compound; symmetry; functional; result
AgMg(110) in contact with rock salt-type VC(001); -; r2SCAN+rVV10; "W_sep 1.72 J/m2; work of adhesion (capped at twice the metal surface energy) 1.72 J/m2; wetting angle 54.9 degrees; equilibrium interfacial distance d0 2.27 Å"
KBiSn2F8; P2/m; r2SCAN+rVV10; "mh* (∥ c) 0.81 m_0; hole mass along the b-axis 1.5 m_0"